At the r2SCAN level, TiRb2Cl2I4 (C2/m, monoclinic) (remark: without LO-TO splitting) shows a maximum zone-center phonon frequency (no LO-TO splitting) of 350 cm⁻¹.
According to r2SCAN, pyrite cobalt disulfide has a fractional change in magnetic moment per fractional change in volume of 0.83 and a K of 117 GPa. In the lab, it shows a bulk modulus of 118.3 GPa (cattierite, single crystal, linear P-V fit to 3.6 GPa, static compression).
At the r2SCAN level, Cs2Mo3O10 (C2/c) shows a C11 of 27.9 GPa, a C12 of 15.6 GPa, a C13 of 19.3 GPa, a C22 of 27.5 GPa, a C23 of 14.9 GPa and a C33 of 42.5 GPa.
At the r2SCAN level, Th6CoTl2 (P-62m) shows a ρλ figure of merit along the worst transport axis of 25.1 ×10⁻¹⁶ Ω m².
According to r2SCAN+rVV10 with HSE06 band edges, the Mo(110)/CuAlO2(01−12) (delafossite structure) interface has an electron injection barrier of 1.96 eV.
According to DD-RSH-CAM, Sc on the Sr site (Sc_Sr) in Sc2SrF8 (C2/m, monoclinic) has an E(+/0) - E_VBM of 9.28 eV, an E_CBM - E(+/0) of 2.67 eV, an E(0/-) - E_VBM of 11.07 eV and an E_CBM - E(0/-) of 0.87 eV.
At the HSE06 level, C13H10N2O3 (P-1, triclinic) shows a theoretical min. direct gap of 2.66 eV and a theoretical band gap including spin-orbit coupling of 2.66 eV.
At the r2SCAN+rVV10 with HSE06 band edges level, P21/c MoO2(010) on Fm-3m HfO2(111), fit 2 (remark: this method failed a lab check: a barrier's change between two metals on one substrate) shows an electron injection barrier of 2.25 eV and a hole injection barrier of 3.18 eV.
At the HSE06 level, calcite-type scandium borate shows a net magnetic moment μ of 0.00 μB per atom.
At the r2SCAN+rVV10 level, C4H8Br2N4Zn (P21/c, monoclinic) shows a N–H nearest-neighbor distance of 1.02 Å, a C–H nearest-neighbor distance of 1.09 Å, a C–N nearest-neighbor distance of 1.32 Å, a Zn–N nearest-neighbor distance of 2.01 Å and a Zn–Br nearest-neighbor distance of 2.36 Å.
According to r2SCAN+rVV10 shifted to the HSE06 gap, Tl2BeSnSe4 (I-4) has a real part of the refractive index at 589 nm with the electric field perpendicular to c of 3.50 and a refractive index n in the crystallographic c direction at λ = 589 nm of 3.00.
At the r2SCAN level, Sr3Rh7Zn2 (R-3m) shows a C11 of 188 GPa, a C12 of 96.9 GPa, a C13 of 84.4 GPa, a C33 of 212 GPa, a C44 of 44.3 GPa and a C14 of 7.9 GPa.
At the r2SCAN level, AlOs3Si2 (P4/mmm, tetragonal) shows a plasma frequency of 6.45 eV, a √⟨v_F²⟩ of 7.55 ×10⁵ m/s, a product of resistivity and mean free path of 10.3 ×10⁻¹⁶ Ω m², a plasma frequency along the direction where it is lowest of 6.11 eV, a maximum Drude plasma frequency of 6.61 eV and a resistivity scaling figure of merit ρλ for the best axis of 9.84 ×10⁻¹⁶ Ω m².
According to r2SCAN+rVV10 with HSE06 band edges, a WTeSe/ZrSeS van der Waals heterostructure has a conduction band lineup (WTeSe measured from ZrSeS) of 0.918 eV.
According to HSE06+SOC, holes in BiGeTe3 (P-31m, trigonal) has a maximum power factor per unit relaxation time (PF/τ) for Seebeck magnitudes ≥ 100 μV/K at 300 K of 6.5 ×10¹⁰ W/(m K² s) and a maximum power factor per unit relaxation time (PF/τ) for Seebeck magnitudes ≥ 100 μV/K at 600 K of 20 ×10¹⁰ W/(m K² s).
At the r2SCAN+SOC level, Ba2MnF6 (P-3m1) shows a MCA constant of 0.019 MJ/m³ and a magnetocrystalline anisotropy energy of 0.016 meV per magnetic atom.
According to PBEsol, Pb2Sn2SeTe3 (C2/m, monoclinic) has an atomic volume of 30.9 Å³ per atom.
At the HSE06 level, AuCuRb2C4 (Pmmm, orthorhombic) (under 0.5 GPa) shows a lowest zone-center optical phonon frequency (negative if imaginary) of 25.99 cm⁻¹.
According to r2SCAN, BaMg3Al (P21/m) has a C11 of 56.0 GPa, a C12 of 12.6 GPa, a C13 of 13.4 GPa, a C22 of 59.3 GPa, a C23 of 22.4 GPa and a C33 of 45.2 GPa.
According to r2SCAN+rVV10, HgAuSe (C2/m) has a [10−1]-direction electron mass of 0.12 m0, an electron effective mass along b of 0.27 m0 and a m_e* at 15° from [101] of 0.61 m0.
At the PBEsol level, a Re atom occupying a Mo lattice site (Re_Mo) (site 2 of 2) in alpha-nickel molybdate (C2/m, monoclinic) (1 out of 4) shows a total magnetization of the cell of 7 Bohr magnetons and a largest on-site spin moment of 1.477 Bohr magnetons.
According to r2SCAN, CuTi2Ge2 (C2/m, monoclinic) has a mean Ti Bader volume of 11.4 Å3, a mean Cu Bader volume of 14.0 Å3 and a mean Ge Bader volume of 19.4 Å3.
According to r2SCAN+rVV10 with HSE06 band edges, F on Te's site in Mg4Te3S (Pmn21) (site 2a at 0 0.16 0.61, in the growth that favours it most) has an E_form at the VBM (q = +1) of -0.23 eV, an E_form at the VBM (q = 0) of 2.18 eV, an E_form at the VBM (q = -1) of 4.66 eV and an E_form at the VBM (q = -2) of 8.58 eV.
According to r2SCAN, Zr2Ir3Cd2 (R-3m) (+2.4% uniaxial strain along [1-100]) has a lowest zone-center optical phonon frequency (negative if imaginary) of 68.42 cm⁻¹.